DFT results

- cubic intermetallic La₈Co (space group #225): r2SCAN volumetric mass density 5.97 g cm⁻³, energy above the convex hull of competing phases 29 meV/atom, E_coh 4.02 eV per atom, density of states at the Fermi level 1.06 per eV per atom
- tetragonal AgCu₂TaTe₄ (silver copper tantalum telluride) (space group #111): HSE06 theoretical energy band gap 1.7 eV
- monoclinic FrMnHP₃O₁₀ (space group #5): HSE06 theoretical energy band gap 2.9 eV
- SiO₂/HfO₂ (amorphous, oxide dipole layer with Yb/Ba = 75/25): r2SCAN (remark: a learned potential made the glass) threshold voltage shift ΔVth -0.688 V, thickness increment Δt 2.66 Å, formation energy per cation from the crystalline oxide -0.295 eV
- Fe₃C(010) on SrCN₂(112̄0): r2SCAN+rVV10 (remark: this method failed a lab check: work of separation) separation work 0.91 J/m^2
- beta-silicon nitride (space group #176), (Si(N)–Ti(Si)) defect complex: PBE0 metastable trap level Et − Ev (−1/0) 4.41 eV, metastable trap level Et − Ev (−2/−1) 4.40 eV
- tetragonal Y₂RuAgC (yttrium ruthenium silver carbide) (space group #123): r2SCAN theoretical energy band gap 0.0 eV
- Mg5Pt (space group Cmcm): r2SCAN volume-specific absorption cross-section σ_abs/V of a small sphere in H₂O (400–700 nm) 13 μm²/μm³, volume-specific absorption cross-section σ_abs/V of a small sphere in H₂O (700–1350 nm) 2.0 μm²/μm³
- orthorhombic Mg₁₄CoFeO₁₆ (magnesium cobalt iron oxide) (space group #47): r2SCAN+U mean net atomic charge of Mg from Bader analysis 1.74 e, mean net atomic charge of Co from Bader analysis 1.31 e, mean net atomic charge of Fe from Bader analysis 1.39 e, mean net atomic charge of O from Bader analysis -1.70 e
- trigonal SrGaSnH (strontium gallium tin hydride) (space group #156): r2SCAN+rVV10 net magnetization 0.0 μB/atom
- orthorhombic CoNiSi₂ (cobalt nickel silicide) (space group #26), +1% biaxial strain in the (001) plane, other dimensions held: GFN1-xTB (tight binding) strain energy per atom 2.145 meV/atom, mean in-plane stress σ∥ (positive = tensile) 2.439 GPa
- rhombohedral KGdSe₂ (potassium gadolinium selenide) (space group #166): PBEsol cell volume per atom 29 A^3/atom
- SrMg11Ni (space group P-1), neutral Ni interstitial, 26-atom cell, from the pure elements: r2SCAN defect formation enthalpy ΔHf 0.2 eV
- chalcopyrite magnesium silicon arsenide: AMSET (on HSE06's bands) μe in the photodiode 404.5 cm²/Vs, photodiode hole mobility μh 345.6 cm²/Vs
- V6BC3 (space group P21/m): r2SCAN unscreened Drude ħω_p 2.42 eV, minimum unscreened plasma energy over polarizations 2.29 eV, lowest plasmon frequency 12.02 eV, αs (opaque sample) 42 %, light transmittance τv of a 10 nm layer 19 %, spectral width of the indefinite-permittivity range 0.00 eV
- hexagonal La₃FeSiS₇ (space group #173), (112̄0) facet, top layer La, then La and S: r2SCAN isotropic part of the surface stress tensor (positive for tension) 0.4 N/m
- Au(111) on MgGa2O4(001) (spinel structure): r2SCAN+rVV10 with HSE06 band edges ΦBn 2.29 eV
- tetragonal BaS₃ (barium trisulfide) (space group #113), (100) facet, top layer S, then BaS: r2SCAN+rVV10 surface formation energy 0.6 J/m^2
- monoclinic Bi₂SnF₈ (bismuth tin fluoride) (space group #12): r2SCAN dNN(Bi–F) 2.32 Å, dNN(Sn–F) 2.50 Å
- wolframite InTaO4 (space group P2/c): r2SCAN volumetric mass density 8.23 g cm⁻³, energy above the convex hull of competing phases -58 meV/atom, E_coh 6.25 eV per atom
- orthorhombic HfZr₂NiAu₂Al₃ (space group #38): r2SCAN number of electrons in occupied 5d states per Hf atom 3.0, EF-referenced center of mass of the occupied Hf 5d partial DOS -2.53 eV, number of electrons in occupied 4d states per Zr atom 3.1, EF-referenced center of mass of the occupied Zr 4d partial DOS -2.26 eV, number of electrons in occupied 3d states per Ni atom 8.8, EF-referenced center of mass of the occupied Ni 3d partial DOS -2.56 eV
- Hf(0001) on rhombohedral Ga₂O₃(0001): r2SCAN+rVV10 (remark: this method failed a lab check: work of separation) separation work 3.20 J/m^2
- Ir2CuAl4 (space group R-3m), +1% biaxial strain in the (0001) plane: optB88-vdW N(E) within ~0.2 eV of EF 0.249 states/eV per atom
- cubic intermetallic La₃CoIn (space group #221): r2SCAN average Bader volume per La atom 26.9 Å³, average Bader volume per Co atom 19.4 Å³, average Bader volume per In atom 49.1 Å³
- GaN–a-Al₀.₇B₀.₃O₀.₉₁N₀.₃₉ interface: r2SCAN with hybrid band edges (remark: a learned potential made the glass) hole barrier height 0.411 eV
- tetragonal intermetallic Hf₂Co₂Ag (space group #127): r2SCAN formation enthalpy -0.2 eV per atom
- MgS (space group R3m): r2SCAN (remark: signs depend on the cell's orientation) linear EO (Pockels) coefficient r33 1.30 pm/V, linear EO (Pockels) coefficient r13 -0.31 pm/V, linear EO (Pockels) coefficient r51 -0.24 pm/V, linear EO (Pockels) coefficient r22 0.05 pm/V
- Pd2Cu2Ag3 (space group Cmmm): r2SCAN ħω_p 6.27 eV, square root of the mean-square Fermi velocity 8.68 ×10⁵ m/s, interconnect figure of merit ρλ 11.3 ×10⁻¹⁶ Ω m², minimum plasma frequency 5.73 eV, largest principal plasma frequency 6.96 eV, electrical resistivity times electron mean free path (ρ·λ) for transport along the best axis 8.26 ×10⁻¹⁶ Ω m²
- GdPd2In (space group Fm-3m), +2% biaxial strain in the (001) plane: HSE06 frequency of the lowest Γ-point optical mode (negative values denote imaginary frequencies) 55.00 cm^-1
- tetragonal intermetallic Ni₅Zn₂Al (space group #139): r2SCAN formation enthalpy -0.3 eV per atom
- monoclinic Ca₂YRuO₆ (calcium yttrium ruthenium oxide) (space group #14): r2SCAN K0 153 GPa
- cubic intermetallic ScZrNiCu (space group #216): r2SCAN mean net atomic charge of Sc from Bader analysis 1.52 e, mean net atomic charge of Zr from Bader analysis 1.35 e, mean net atomic charge of Ni from Bader analysis -1.58 e, mean net atomic charge of Cu from Bader analysis -1.28 e